Simulation summary

RhMnCaP<sub>2</sub> [I-4m2, #119] / PET-OMat-S (machine-learned potential) / unit cell volume (Z = 2) 155.6 Å³